DFT results

crystal, symmetry, functional, result
ordered Sr0.5Ca0.5O, P4/mmm, r2SCAN meta-GGA, mean net atomic charge of Sr from Bader analysis 1.52 e; mean net atomic charge of Ca from Bader analysis 1.54 e; mean net atomic charge of O from Bader analysis -1.53 e
NaTiP2O7, P21/c, r2SCAN+U, mean net atomic charge of Na from Bader analysis 0.91 e; mean net atomic charge of Ti from Bader analysis 2.18 e; mean net atomic charge of P from Bader analysis 3.89 e; mean net atomic charge of O from Bader analysis -1.55 e
Y8P3SeS4, R-3m, r2SCAN meta-GGA, mean net atomic charge of Y from Bader analysis 1.78 e; mean net atomic charge of P from Bader analysis -2.06 e; mean net atomic charge of Se from Bader analysis -1.55 e; mean net atomic charge of S from Bader analysis -1.63 e
Sc3Mg2Pd3, Immm, r2SCAN meta-GGA, mean net atomic charge of Sc from Bader analysis 1.54 e; mean net atomic charge of Mg from Bader analysis 0.60 e; mean net atomic charge of Pd from Bader analysis -1.93 e
Ti4ZnIn3, P4/mmm, r2SCAN meta-GGA, mean net atomic charge of Ti from Bader analysis 0.92 e; mean net atomic charge of Zn from Bader analysis -1.12 e; mean net atomic charge of In from Bader analysis -0.85 e
C7H14ClNS2Sn, P-1, r2SCAN+rVV10, mean net atomic charge of N from Bader analysis -1.26 e; mean net atomic charge of H from Bader analysis 0.04 e; mean net atomic charge of Sn from Bader analysis 1.71 e; mean net atomic charge of C from Bader analysis 0.00 e; mean net atomic charge of S from Bader analysis -0.20 e; mean net atomic charge of Cl from Bader analysis -0.69 e
WRu3, Pmm2, r2SCAN meta-GGA, mean net atomic charge of W from Bader analysis 0.75 e; mean net atomic charge of Ru from Bader analysis -0.25 e
La4BiTe3, Cmmm, r2SCAN+rVV10, mean net atomic charge of La from Bader analysis 1.51 e; mean net atomic charge of Bi from Bader analysis -1.65 e; mean net atomic charge of Te from Bader analysis -1.47 e
PrSCl, P2_1/c, r2SCAN+rVV10, mean net atomic charge of Pr from Bader analysis 2.05 e; mean net atomic charge of S from Bader analysis -1.27 e; mean net atomic charge of Cl from Bader analysis -0.77 e
gallium(III) antimonide, R-3m, r2SCAN+rVV10, mean net atomic charge of Ga from Bader analysis 0.26 e; mean net atomic charge of Sb from Bader analysis -0.26 e
Cu3CdTi4O12, Im-3, r2SCAN+U, mean net atomic charge of Cu from Bader analysis 1.23 e; mean net atomic charge of Cd from Bader analysis 1.38 e; mean net atomic charge of Ti from Bader analysis 2.41 e; mean net atomic charge of O from Bader analysis -1.22 e
Au8Zn, Immm, r2SCAN meta-GGA, mean net atomic charge of Au from Bader analysis -0.09 e; mean net atomic charge of Zn from Bader analysis 0.73 e
La2Ni3PtSb4, P-4m2, r2SCAN meta-GGA, mean net atomic charge of La from Bader analysis 1.57 e; mean net atomic charge of Ni from Bader analysis -0.38 e; mean net atomic charge of Pt from Bader analysis -1.12 e; mean net atomic charge of Sb from Bader analysis -0.22 e
MnAs2Se4, C2/m, r2SCAN+rVV10, mean net atomic charge of Mn from Bader analysis 1.16 e; mean net atomic charge of As from Bader analysis 0.61 e; mean net atomic charge of Se from Bader analysis -0.60 e
PtCu4Ga, P-3m1, r2SCAN meta-GGA, mean net atomic charge of Pt from Bader analysis -0.86 e; mean net atomic charge of Cu from Bader analysis 0.10 e; mean net atomic charge of Ga from Bader analysis 0.47 e
YNi6Zn6, Immm, r2SCAN meta-GGA, mean net atomic charge of Y from Bader analysis 1.71 e; mean net atomic charge of Ni from Bader analysis -0.37 e; mean net atomic charge of Zn from Bader analysis 0.09 e
CoMoTeO6, P2_12_12, r2SCAN+U+rVV10, mean net atomic charge of Co from Bader analysis 1.46 e; mean net atomic charge of Mo from Bader analysis 2.76 e; mean net atomic charge of Te from Bader analysis 2.47 e; mean net atomic charge of O from Bader analysis -1.12 e
technetium(III) bromide, P6_3/mcm, r2SCAN+rVV10, mean net atomic charge of Tc from Bader analysis 1.14 e; mean net atomic charge of Br from Bader analysis -0.38 e
RbGeBrF2, P21/m, r2SCAN+rVV10, mean net atomic charge of Rb from Bader analysis 0.89 e; mean net atomic charge of Ge from Bader analysis 1.31 e; mean net atomic charge of Br from Bader analysis -0.65 e; mean net atomic charge of F from Bader analysis -0.78 e
Sc2VRh5B2, P4/mbm, r2SCAN meta-GGA, mean net atomic charge of Sc from Bader analysis 1.65 e; mean net atomic charge of V from Bader analysis 1.12 e; mean net atomic charge of Rh from Bader analysis -0.84 e; mean net atomic charge of B from Bader analysis -0.12 e
rhombohedral chromium(III) bromide, -, r2SCAN+U+rVV10, mean net atomic charge of Cr from Bader analysis 1.48 e; mean net atomic charge of Br from Bader analysis -0.49 e
potassium tetrachromate, Pc, r2SCAN meta-GGA, mean net atomic charge of K from Bader analysis 0.91 e; mean net atomic charge of Cr from Bader analysis 2.18 e; mean net atomic charge of O from Bader analysis -0.81 e
RhIrPt2, P4mm, r2SCAN meta-GGA, mean net atomic charge of Rh from Bader analysis 0.18 e; mean net atomic charge of Ir from Bader analysis 0.05 e; mean net atomic charge of Pt from Bader analysis -0.12 e
CuMoTeO6, P-42_1m, r2SCAN+U+rVV10, mean net atomic charge of Cu from Bader analysis 1.32 e; mean net atomic charge of Mo from Bader analysis 2.76 e; mean net atomic charge of Te from Bader analysis 2.49 e; mean net atomic charge of O from Bader analysis -1.09 e
CsAg2MoBr8, P-1, r2SCAN+U+rVV10, mean net atomic charge of Cs from Bader analysis 0.87 e; mean net atomic charge of Ag from Bader analysis 0.66 e; mean net atomic charge of Mo from Bader analysis 1.54 e; mean net atomic charge of Br from Bader analysis -0.46 e
C4H12N2O8SeU, C2/m, r2SCAN+rVV10, mean net atomic charge of N from Bader analysis -0.09 e; mean net atomic charge of H from Bader analysis 0.09 e; mean net atomic charge of U from Bader analysis 3.07 e; mean net atomic charge of C from Bader analysis 0.24 e; mean net atomic charge of O from Bader analysis -0.87 e; mean net atomic charge of Se from Bader analysis 2.10 e
Ca3SiO4Br2, P-1, r2SCAN meta-GGA, mean net atomic charge of Ca from Bader analysis 1.61 e; mean net atomic charge of Si from Bader analysis 3.29 e; mean net atomic charge of O from Bader analysis -1.63 e; mean net atomic charge of Br from Bader analysis -0.81 e
Y4PtSe3, Cmmm, r2SCAN meta-GGA, mean net atomic charge of Y from Bader analysis 1.77 e; mean net atomic charge of Pt from Bader analysis -2.44 e; mean net atomic charge of Se from Bader analysis -1.55 e
ordered KBr0.625Cl0.375, R-3m, r2SCAN+rVV10, mean net atomic charge of K from Bader analysis 0.84 e; mean net atomic charge of Br from Bader analysis -0.83 e; mean net atomic charge of Cl from Bader analysis -0.86 e
ScHf3Rh4, Pmmm, r2SCAN meta-GGA, mean net atomic charge of Sc from Bader analysis 1.58 e; mean net atomic charge of Hf from Bader analysis 1.62 e; mean net atomic charge of Rh from Bader analysis -1.61 e
TiFeCuSn, F-43m, r2SCAN meta-GGA, mean net atomic charge of Ti from Bader analysis 1.22 e; mean net atomic charge of Fe from Bader analysis -0.53 e; mean net atomic charge of Cu from Bader analysis -0.47 e; mean net atomic charge of Sn from Bader analysis -0.22 e
Sc3Mg3Pt2, P-62m, r2SCAN meta-GGA, mean net atomic charge of Sc from Bader analysis 1.46 e; mean net atomic charge of Mg from Bader analysis 0.70 e; mean net atomic charge of Pt from Bader analysis -3.24 e